Calculated properties

1. AlxGa1−xN (x = 0.1875)–InxAl1−xN (x = 0.25) heterointerface, coherently strained to (10−10)-oriented GaN: HSE06 with spin–orbit coupling (remark: this method failed a lab check: barrier for holes) Ev(Al0.1875Ga0.8125N) - Ev(In0.25Al0.75N) 0.180 eV
2. rhombohedral Au3K3Sb2 (R-3m): r2SCAN shifted to the HSE06 gap with spin–orbit coupling computed absorption threshold measured from the band-gap energy 0.07 eV, lowest photon energy with direct absorption coefficient α_dir ≥ 10 μm⁻¹ 1.81 eV, coefficient of direct absorption for 589 nm light 21 per μm, photovoltaic efficiency limit of a 0.5 μm film from direct optical transitions 30.4 %
3. Mg3S2Se (Cc), neutral Mg vacancy (site 3 of 3), 48-atom cell: WC total spin moment ms of the cell 2 Bohr magnetons, highest spin moment of any atom 0.601 Bohr magnetons
4. tetragonal ZrMgN2 (I4_1/amd), positive charge carriers (holes): HSE06 with spin–orbit coupling absolute Seebeck coefficient S(T = 300 K) at doping level N = 1e+18 cm⁻³ 509 μV K⁻¹, absolute Seebeck coefficient S(T = 300 K) at doping level N = 1e+19 cm⁻³ 315 μV K⁻¹, absolute Seebeck coefficient S(T = 300 K) at doping level N = 1e+20 cm⁻³ 149 μV K⁻¹, absolute Seebeck coefficient S(T = 300 K) at doping level N = 1e+21 cm⁻³ 49 μV K⁻¹
5. ScTi3Co4 (P4/mmm): r2SCAN with spin–orbit coupling μ_orb of Co (spins ∥ c) 0.040 Bohr magnetons, local orbital moment on Co for spin quantisation along the a axis 0.040 Bohr magnetons
6. PbBi6PtI12 (R-3): r2SCAN+rVV10 shear modulus of elasticity 7.4 GPa, E 18.8 GPa, Poisson's coefficient ν 0.28, D_calc 6.53 g/cm^3, bulk modulus 14.2 GPa, elastic anisotropy (universal index) 1.8
7. tetragonal Ga2RhSc3 (P4/mmm): DFT-r2SCAN Ga 4p PDOS per atom integrated over occupied states 2.4, occupied Ga 4p band center relative to the Fermi level -2.60 eV
8. chalcopyrite AlCuS2: DFT-r2SCAN magnitude of the Al quadrupole coupling constant 0.868 MHz, Al NQR frequency ν_NQR (highest line) 0.260 MHz, S-site Vzz -3.76 ×10²¹ V/m², sulfur electric field gradient (EFG) asymmetry parameter 0.90, magnitude of the S quadrupole coupling constant 6.30 MHz, S NQR frequency ν_NQR (highest line) 3.55 MHz
9. orthorhombic TiK2O3 (Cmcm): DFT-r2SCAN shear modulus of elasticity 28.0 GPa, E 73.0 GPa, Poisson's coefficient ν 0.30, D_calc 3.04 g/cm^3, bulk modulus 60.4 GPa, elastic anisotropy (universal index) 2.0; vs measured: density 3.1 g/cm³ (orthorhombic, 298 K)
10. orthorhombic I (Cmce), (100) surface: r2SCAN+rVV10 surface energy γ 0.13 J m⁻²
11. tetragonal SnHg2GeAs4 (I-42m): DFT-HSE06 E_form -0.02 eV/atom
12. trigonal Bi2Hg (0001) surface (P-3m1), 10.7 Å film: DFT-PBEsol computed electronic band gap 0.00 eV
13. tetragonal ordered Cd0.8Zn0.2O (I4): HSE06 with spin–orbit coupling S_undoped(600 K) -602 μV K⁻¹, S_undoped(900 K) -376 μV K⁻¹
14. La2CoO4 (P42/ncm), neutral O vacancy: r2SCAN+U total magnetic moment difference (cell with one vacancy minus perfect cell) 0.00 Bohr magnetons
15. rhombohedral ZnS2C2O6F6 (R-3): rev-vdW-DF2 E_form -1.51 eV/atom
16. HfO2 gate dielectric on InAs: r2SCAN with hybrid band edges (remark: a learned potential made the glass; this method failed its lab check) electron injection barrier 3.348 eV, hole injection barrier 2.649 eV
17. Cs2RbLaCl6 (C2/m): DFT-HSE06 computed electronic band gap 6.49 eV
18. cubic AlPtTi2 (F-43m): DFT-r2SCAN density of states at the Fermi level 0.13 per eV per atom
19. ScRuZn (I4mm): DFT-r2SCAN Drude plasma frequency 3.71 eV, √⟨v_F²⟩ 3.73 ×10⁵ m/s, λ × ρ0 14.1 ×10⁻¹⁶ Ω m², smallest principal plasma frequency 2.67 eV, maximum Drude plasma frequency 5.20 eV, best-axis ρλ 7.60 ×10⁻¹⁶ Ω m²
20. TiNb14Pt (Cmmm): DFT-r2SCAN Drude plasma frequency 5.05 eV, √⟨v_F²⟩ 3.92 ×10⁵ m/s, λ × ρ0 8.35 ×10⁻¹⁶ Ω m², smallest principal plasma frequency 4.17 eV, maximum Drude plasma frequency 6.16 eV, best-axis ρλ 5.70 ×10⁻¹⁶ Ω m²
21. orthorhombic Au2MgBa (Pnma): DFT-r2SCAN ratio of absorption cross-section to particle volume for a small sphere suspended in water at wavelengths of 400 to 700 nm 32 μm²/μm³, ratio of absorption cross-section to particle volume for a small sphere suspended in water at wavelengths of 700 to 1350 nm 5.9 μm²/μm³
22. trigonal WFe2Ba3O9 (P-3m1), at 300 K: r2SCAN+U κ_lat (a axis) 4.4 W/m·K, κL,b 4.4 W/m·K, phonon thermal conductivity parallel to c 5.0 W/m·K
23. tetragonal Sn3Tl5 (P4/mmm): TM atomic volume 27.7 Å^3/atom
24. tetragonal PtNi2Mn (I-4m2): DFT-r2SCAN net spin moment 0.00 Bohr magnetons per atom
25. tetragonal SnAg3Se4 (I-42m): r2SCAN+rVV10 atomic volume 26.7 Å^3/atom
26. wurtzite-derived TiZnN2: DFT-r2SCAN average QTAIM atomic volume of Zn 10.7 Å^3, average QTAIM atomic volume of Ti 8.4 Å^3, average QTAIM atomic volume of N 14.4 Å^3
27. monoclinic Tb2PrRb3S6 (C2/m): r2SCAN+rVV10 electron DOS effective mass 1.3 m₀, effective density of states in the conduction band at 300 K 3.9e+19 per cm³, energy distance from the lowest conduction band to the next 0.38 eV, effective mass of a hole (m*h) 0.90 m₀, mh* (DOS) 1.8 m₀, Nv at 300 K 5.9e+19 per cm³
28. monoclinic Zn2AgTe3 (Cc): r2SCAN+rVV10 Te 5p PDOS per atom integrated over occupied states 4.9, occupied Te 5p band center relative to the Fermi level -2.30 eV
29. monoclinic Ni7Ti3P4 (C2/m): DFT-r2SCAN Ni–P nearest-neighbor distance 2.20 Å, Ti–P nearest-neighbor distance 2.60 Å
30. tetragonal Sn2GaNi9 (P4/mmm): DFT-r2SCAN atomic volume 12.1 Å^3/atom
31. orthorhombic PtRhNiGe (Fmmm): DFT-r2SCAN Fermi-level DOS projected onto Ni 3d orbitals (per eV per Ni atom) 0.75, Fermi-level DOS projected onto Rh 4d orbitals (per eV per Rh atom) 0.64, Fermi-level DOS projected onto Pt 5d orbitals (per eV per Pt atom) 0.29, Fermi-level DOS projected onto Ge 4s orbitals (per eV per Ge atom) 0.048, Fermi-level DOS projected onto Ge 4p orbitals (per eV per Ge atom) 0.072
32. monoclinic ScBiSr2O6 (P2_1/c): DFT-r2SCAN energy above the convex hull 0.0 meV atom⁻¹, cohesion energy 5.37 eV/atom, D_calc 6.31 g/cm^3, ΔEf with SOC -2.630 eV/atom